Computed values

| compound | symmetry | method | unit cell volume (9 atoms) [Å³] |
|---|---|---|---|
| MgV2B6 | P6/mmm | PBE | 75.87 |